Task: estimate the DFT (PBEsol) result for monoclinic Pb6S6SeSn4Te3 [Cm, monoclinic].
Answer: energy of mixing from Pb3Sn2S3Se2 and Pb3Sn2S3Te2 in the R3m structure 3.365 meV/atom